First-principles data

r²SCAN+U gives Ho2Fe2O7 (Fd-3m) a Ho 5d PDOS at E<sub>F</sub> (states/eV/Ho atom) of 0.015, a Fe 3d PDOS at E<sub>F</sub> (states/eV/Fe atom) of 0.18 and an O 2p PDOS at E<sub>F</sub> (states/eV/O atom) of 0.20. PBEsol gives monoclinic ordered Zr<sub>0.25</sub>Ti<sub>0.75</sub>O<sub>2</sub> (No. 6) (+1.2% uniaxial strain along [010]) a calculated direct gap E<sub>g</sub>,dir of 2.605 eV. PBEsol+DMFT predicts that trigonal VSn<sub>2</sub>PtTe<sub>8</sub> (No. 156) has a largest local d moment surviving at long times in the paramagnet of 2.351 Bohr magnetons and a largest equal-time local magnetic moment of any d shell of 2.745 Bohr magnetons. r2SCAN predicts that distorted inverse spinel lithium copper vanadate has a slope of E<sub>g</sub> versus pressure of -63.4 meV/GPa, a calculated V(dE_g/dV) of 5.79 eV, a calculated volume deformation potential of the minimum direct band gap of 5.04 eV, a log-log slope of magnetic moment versus volume of 0.04 and a bulk modulus of 91.4 GPa. r2SCAN predicts that Sc2Ag3Au (P4mm) has a second-order elastic constant C<sub>11</sub> of 132 GPa, a second-order elastic constant C<sub>12</sub> of 101 GPa, a second-order elastic constant C<sub>13</sub> of 75.5 GPa, a second-order elastic constant C<sub>33</sub> of 189 GPa, a second-order elastic constant C<sub>44</sub> of 50.5 GPa and a second-order elastic constant C<sub>66</sub> of 85.8 GPa. r2SCAN gives hexagonal SmZn<sub>3</sub>P<sub>3</sub> (No. 194) an effective mass of electrons in the (001) plane of 0.38 m0 and an electron effective mass along c of 0.90 m0. r²SCAN+rVV10 gives orthorhombic Sb<sub>3</sub>AsS<sub>6</sub> (No. 26) a K<sub>0</sub> of 28 GPa. r²SCAN+rVV10 predicts that C18H28F6O6Zn (P-1) has a formation energy per atom of -0.57 eV atom⁻¹.